Calculated properties

GdMoB₄ [Pbam, No. 55] | r²SCAN | avg. Bader charge (Gd) 1.63 e | avg. Bader charge (Mo) 0.76 e | avg. Bader charge (B) -0.60 e
Rb₄SrU₃O₁₂ [Im3̄m, No. 229] | r²SCAN | avg. Bader charge (Rb) 0.85 e | avg. Bader charge (Sr) 1.65 e | avg. Bader charge (U) 2.98 e | avg. Bader charge (O) -1.17 e
CsRbPdI₄ [Pmmm, No. 47] | r2SCAN+rVV10 | avg. Bader charge (Cs) 0.81 e | avg. Bader charge (Rb) 0.83 e | avg. Bader charge (Pd) 0.18 e | avg. Bader charge (I) -0.46 e
YRu2B2 [Fddd] | r²SCAN | avg. Bader charge (Y) 1.80 e | avg. Bader charge (Ru) -0.53 e | avg. Bader charge (B) -0.38 e
TiFeCuGa [F4̄3m, No. 216] | r²SCAN | avg. Bader charge (Ti) 1.28 e | avg. Bader charge (Fe) -0.51 e | avg. Bader charge (Cu) -0.57 e | avg. Bader charge (Ga) -0.21 e
La₃In₄Al₂ [C2/m, No. 12] | r²SCAN | avg. Bader charge (La) 1.28 e | avg. Bader charge (In) -0.99 e | avg. Bader charge (Al) 0.07 e
CoNi5Pt2 [C2/m] | r²SCAN | avg. Bader charge (Co) 0.47 e | avg. Bader charge (Ni) 0.17 e | avg. Bader charge (Pt) -0.67 e
NpO₂(NO₃)₂·3H₂O [P1̄, No. 2] | r2SCAN+rVV10 | avg. Bader charge (Np) 2.91 e | avg. Bader charge (N) 0.89 e | avg. Bader charge (H) 0.64 e | avg. Bader charge (O) -0.77 e
Li₄AgNp₃Se₈ [R3̄m, No. 166] | r²SCAN | avg. Bader charge (Li) 0.91 e | avg. Bader charge (Ag) 0.42 e | avg. Bader charge (Np) 1.85 e | avg. Bader charge (Se) -1.20 e
Ba₄SrBi₃O₁₂ [Im3̄m, No. 229] | r²SCAN | avg. Bader charge (Ba) 1.61 e | avg. Bader charge (Sr) 1.58 e | avg. Bader charge (Bi) 2.45 e | avg. Bader charge (O) -1.28 e
Rh₂RuO₆ [P4₂/mnm, No. 136] | r²SCAN | avg. Bader charge (Rh) 1.64 e | avg. Bader charge (Ru) 2.00 e | avg. Bader charge (O) -0.88 e
TaRuSe₄ [Pmn2₁, No. 31] | r2SCAN+rVV10 | avg. Bader charge (Ru) 0.37 e | avg. Bader charge (Ta) 1.78 e | avg. Bader charge (Se) -0.54 e
Pt₅GeSb [P4/mmm, No. 123] | r²SCAN | avg. Bader charge (Pt) -0.37 e | avg. Bader charge (Ge) 0.86 e | avg. Bader charge (Sb) 1.01 e
Ti₃RhZn₂ [P4mm, No. 99] | r²SCAN | avg. Bader charge (Ti) 0.92 e | avg. Bader charge (Rh) -1.19 e | avg. Bader charge (Zn) -0.71 e
Mn₃In₂Cl₈ [C2/m, No. 12] | r2SCAN+U+rVV10 | avg. Bader charge (Mn) 1.46 e | avg. Bader charge (In) 0.82 e | avg. Bader charge (Cl) -0.75 e
KYP2O7 [Cmcm] | r²SCAN | avg. Bader charge (K) 0.91 e | avg. Bader charge (Y) 2.38 e | avg. Bader charge (P) 3.87 e | avg. Bader charge (O) -1.58 e
Ba₂Pd(OH)₆ [P2₁/c, No. 14] | r²SCAN | avg. Bader charge (Ba) 1.64 e | avg. Bader charge (Pd) 0.84 e | avg. Bader charge (O) -1.26 e | avg. Bader charge (H) 0.58 e
PdAg5Au6 [C2/m] | r²SCAN | avg. Bader charge (Pd) -0.07 e | avg. Bader charge (Ag) 0.19 e | avg. Bader charge (Au) -0.14 e
La₃CoAg₂ [Cmmm, No. 65] | r²SCAN | avg. Bader charge (La) 1.10 e | avg. Bader charge (Co) -1.41 e | avg. Bader charge (Ag) -0.94 e
Y₂Sn₃ [P4/m, No. 83] | r²SCAN | avg. Bader charge (Y) 1.48 e | avg. Bader charge (Sn) -0.99 e
MgZrRh [Pnma, No. 62] | r²SCAN | avg. Bader charge (Mg) 1.48 e | avg. Bader charge (Zr) 1.34 e | avg. Bader charge (Rh) -2.82 e
La₂Ti₂SiO₉ [C2/m, No. 12] | r²SCAN | avg. Bader charge (La) 2.24 e | avg. Bader charge (Ti) 2.34 e | avg. Bader charge (Si) 3.31 e | avg. Bader charge (O) -1.38 e
V₂Se₃ [P1̄, No. 2] | r²SCAN | avg. Bader charge (V) 1.37 e | avg. Bader charge (Se) -0.91 e
Sc₆AuGa₃ [P2₁/m, No. 11] | r²SCAN | avg. Bader charge (Sc) 1.37 e | avg. Bader charge (Au) -2.70 e | avg. Bader charge (Ga) -1.85 e
Gd₂YMg₃RhIr₂ [Amm2, No. 38] | r²SCAN | avg. Bader charge (Gd) 1.42 e | avg. Bader charge (Y) 1.62 e | avg. Bader charge (Mg) 1.44 e | avg. Bader charge (Rh) -3.28 e | avg. Bader charge (Ir) -2.75 e
KVOF₃ [C2/m, No. 12] | r2SCAN+U | avg. Bader charge (K) 0.91 e | avg. Bader charge (V) 2.23 e | avg. Bader charge (O) -0.87 e | avg. Bader charge (F) -0.76 e
La₂Ag₂O₂SeS [P4mm, No. 99] | r²SCAN | avg. Bader charge (Ag) 0.28 e | avg. Bader charge (La) 2.06 e | avg. Bader charge (O) -1.34 e | avg. Bader charge (Se) -0.96 e | avg. Bader charge (S) -1.04 e
C₇H₇NO₆Sr [P1̄, No. 2] | r2SCAN+rVV10 | avg. Bader charge (Sr) 1.71 e | avg. Bader charge (C) 0.64 e | avg. Bader charge (O) -1.29 e | avg. Bader charge (N) -1.32 e | avg. Bader charge (H) 0.41 e
LaPd₂ [P6/mmm, No. 191] | r²SCAN | avg. Bader charge (La) 1.63 e | avg. Bader charge (Pd) -0.81 e
CaFe₄Sn₆ [Fmm2, No. 42] | r²SCAN | avg. Bader charge (Ca) 1.36 e | avg. Bader charge (Fe) -0.09 e | avg. Bader charge (Sn) -0.17 e
Y₂FeCo₂ [Immm, No. 71] | r²SCAN | avg. Bader charge (Y) 1.48 e | avg. Bader charge (Fe) -0.59 e | avg. Bader charge (Co) -1.18 e
Pd₃Ag₄Au₄ [Amm2, No. 38] | r²SCAN | avg. Bader charge (Pd) 0.00 e | avg. Bader charge (Ag) 0.19 e | avg. Bader charge (Au) -0.19 e